Calculated properties

monoclinic Ca4Sn5Ge2 (space group P2/m); r²SCAN; electrons per atom (filled shells, Sn 5s) 1.6; band centre from the Fermi level (filled shells, Sn 5s) -7.13 eV; electrons per atom (filled shells, Sn 5p) 3.1; band centre from the Fermi level (filled shells, Sn 5p) -2.51 eV; electrons per atom (filled shells, Ge 4s) 1.5; band centre from the Fermi level (filled shells, Ge 4s) -8.78 eV
tetragonal Rh3In (space group I4/mmm); r²SCAN; electrons per atom (filled shells, Rh 4d) 8.3; band centre from the Fermi level (filled shells, Rh 4d) -2.62 eV; electrons per atom (filled shells, In 5s) 1.1; band centre from the Fermi level (filled shells, In 5s) -6.83 eV; electrons per atom (filled shells, In 5p) 2.1; band centre from the Fermi level (filled shells, In 5p) -3.88 eV
triclinic C20H24N4O8 (space group P-1); r2SCAN+rVV10; electrons per atom (filled shells, C 2p) 2.5; band centre from the valence band top (filled shells, C 2p) -5.67 eV; electrons per atom (filled shells, H 1s) 0.6; band centre from the valence band top (filled shells, H 1s) -6.64 eV; electrons per atom (filled shells, O 2p) 4.7; band centre from the valence band top (filled shells, O 2p) -4.12 eV
KHgOCl (space group Pmma); r2SCAN+rVV10; electrons per atom (filled shells, K 3p) 6.0; band centre from the valence band top (filled shells, K 3p) -11.65 eV; electrons per atom (filled shells, Hg 5d) 9.7; band centre from the valence band top (filled shells, Hg 5d) -5.26 eV; electrons per atom (filled shells, O 2p) 5.1; band centre from the valence band top (filled shells, O 2p) -1.99 eV
C8H22N2O7 (space group P21); r2SCAN+rVV10; electrons per atom (filled shells, N 2p) 3.8; band centre from the valence band top (filled shells, N 2p) -6.04 eV
orthorhombic Mo2CrGa (space group Ama2); r²SCAN; electrons per atom (filled shells, Mo 4d) 5.3; band centre from the Fermi level (filled shells, Mo 4d) -2.64 eV; electrons per atom (filled shells, Cr 3d) 5.1; band centre from the Fermi level (filled shells, Cr 3d) -2.11 eV; electrons per atom (filled shells, Ga 4s) 1.0; band centre from the Fermi level (filled shells, Ga 4s) -7.68 eV
orthorhombic calcium erbium sulfide (CaEr2S4) (space group Pnma); r²SCAN; electrons per atom (filled shells, Er 5d) 1.8; electrons per atom (filled shells, S 3p) 4.9; band centre from the valence band top (filled shells, S 3p) -1.96 eV
monoclinic Dy2Mo3O10(SeO3)2·H2O (space group P21/m); r²SCAN; electrons per atom (filled shells, Dy 5d) 1.1; band centre from the valence band top (filled shells, Dy 5d) -3.85 eV; electrons per atom (filled shells, Mo 4d) 3.3; band centre from the valence band top (filled shells, Mo 4d) -4.99 eV; electrons per atom (filled shells, H 1s) 0.4; band centre from the valence band top (filled shells, H 1s) -7.09 eV
cubic MnRuIrAl (space group F-43m); r²SCAN; electrons per atom (filled shells, Al 3p) 2.3; band centre from the Fermi level (filled shells, Al 3p) -4.04 eV
monoclinic Cu2InGe (space group P21/m); r²SCAN; electrons per atom (filled shells, Cu 3d) 9.7; band centre from the Fermi level (filled shells, Cu 3d) -3.55 eV; electrons per atom (filled shells, In 5s) 1.3; band centre from the Fermi level (filled shells, In 5s) -5.34 eV; electrons per atom (filled shells, In 5p) 2.1; band centre from the Fermi level (filled shells, In 5p) -3.54 eV
LaRhPdAu (space group Pmmm); r²SCAN; electrons per atom (filled shells, La 5d) 2.2; band centre from the Fermi level (filled shells, La 5d) -2.87 eV; electrons per atom (filled shells, La 4f) 0.3; band centre from the Fermi level (filled shells, La 4f) -1.95 eV; electrons per atom (filled shells, Rh 4d) 8.5; band centre from the Fermi level (filled shells, Rh 4d) -1.50 eV
monoclinic Mg2Rh4Zn3 (space group C2/m); r²SCAN; electrons per atom (filled shells, Rh 4d) 8.8; band centre from the Fermi level (filled shells, Rh 4d) -2.06 eV; electrons per atom (filled shells, Zn 3d) 10; band centre from the Fermi level (filled shells, Zn 3d) -7.03 eV
orthorhombic Fr2ScTe3 (space group Cmcm); r2SCAN+rVV10; electrons per atom (filled shells, Sc 3d) 1.7; band centre from the Fermi level (filled shells, Sc 3d) -2.07 eV; electrons per atom (filled shells, Te 5s) 1.8; band centre from the Fermi level (filled shells, Te 5s) -10.67 eV; electrons per atom (filled shells, Te 5p) 4.8; band centre from the Fermi level (filled shells, Te 5p) -2.06 eV
cubic WFe4Ni (space group F-43m); r²SCAN; electrons per atom (filled shells, W 5d) 5.1; band centre from the Fermi level (filled shells, W 5d) -2.99 eV; electrons per atom (filled shells, Fe 3d) 6.8; band centre from the Fermi level (filled shells, Fe 3d) -2.66 eV; electrons per atom (filled shells, Ni 3d) 8.8; band centre from the Fermi level (filled shells, Ni 3d) -1.87 eV
trigonal copper indium sulfide (CuInS2) (space group P3m1); r²SCAN; electrons per atom (filled shells, Cu 3d) 9.7; band centre from the Fermi level (filled shells, Cu 3d) -2.18 eV; electrons per atom (filled shells, In 5s) 1.0; band centre from the Fermi level (filled shells, In 5s) -7.83 eV; electrons per atom (filled shells, In 5p) 1.5; electrons per atom (filled shells, S 3p) 4.7
orthorhombic ScTi2NiCu2Al3 (space group Amm2); r²SCAN; electrons per atom (filled shells, Sc 3d) 1.9; band centre from the Fermi level (filled shells, Sc 3d) -1.85 eV; electrons per atom (filled shells, Ti 3d) 2.9; band centre from the Fermi level (filled shells, Ti 3d) -1.46 eV; electrons per atom (filled shells, Ni 3d) 8.9; band centre from the Fermi level (filled shells, Ni 3d) -2.43 eV